DFT results

hexagonal YZnGa [No. 194] by r2SCAN meta-GGA -> field gradient Vzz (Y) -1.98 ×10²¹ V/m², field gradient's asymmetry (Y) 0.00, field gradient Vzz (Zn) 7.30 ×10²¹ V/m², field gradient's asymmetry (Zn) 0.00, quadrupole coupling size (Zn) 21.5 MHz, highest NQR line (Zn) 6.46 MHz
orthorhombic lanthanum gallate [No. 62] by r2SCAN+rVV10 -> calculated band gap 4.45 eV; vs experimental value: band gap = 4.4 eV (orthorhombic perovskite)
orthorhombic Ag2SiO3 (silver metasilicate) [No. 19] by r2SCAN meta-GGA -> rms displacement along one axis at 0 K (Ag) 0.046 Å, rms displacement along one axis at 0 K (Si) 0.044 Å, rms displacement along one axis at 0 K (O) 0.060 Å
α-germanium monotelluride, Ge-site Al, growth conditions most conducive to defect formation by r2SCAN+rVV10 with HSE06 band edges -> formation energy with Fermi level at valence band top (charge +1) 0.89 eV, formation energy with Fermi level at valence band top (charge 0) 1.06 eV, formation energy with Fermi level at valence band top (charge -1) 1.45 eV
Hf3NiAl3Ge2 [P-62m] by r2SCAN meta-GGA -> interband ε2 (3 eV) 18, interband ε2 (5 eV) 12
orthorhombic Mg4SnS5 [No. 71] by PET-OMAD-S (machine-learned potential) -> volume 18.7 Å³/atom
monoclinic Mg3Al14O24 [No. 8] by r2SCAN meta-GGA -> bulk over shear modulus 1.81, longitudinal sound speed 9.83 km/s, transverse sound speed 5.54 km/s, mean sound speed 6.17 km/s, Debye temperature 870 K, minimum lattice thermal conductivity 2.6 W/(m K)
tetragonal Rh4Pd5Si4 [No. 87] by r2SCAN meta-GGA -> formation energy -0.61 eV/atom